Compound & Symmetry & Case & Method & Remark & Result \\
\hline
Heusler Co$_{2}$GaMn & Fm$\bar{3}$m, No. 225 & - & DFT (PBEsol) & - & majority-spin plasma energy 1.9 eV; Fermi-level DOS of majority-spin electrons 0.40 per eV per atom; e–ph coupling parameter λ$_{maj}$ of majority-spin electrons 0.21; λ$_{tr}$ (majority spin) 0.25; minority-spin plasma energy 1.0 eV; Fermi-level DOS of minority-spin electrons 0.054 per eV per atom \\
amorphous Sr–Ti–O (20 at.% Sr, 20 at.% Ti and 60 at.% O) & - & Zr$_{\mathrm{Ti}}$, ⟨…⟩ over sites & HSE06 hybrid DFT & this method missed its lab check; a learned potential made the glass; only 1 of 6 sites gave a value & vertical transition level (0 → +1) relative to the valence band maximum -0.38 eV; vertical charge transition level below the CBM, charge 0 to +1 5.01 eV \\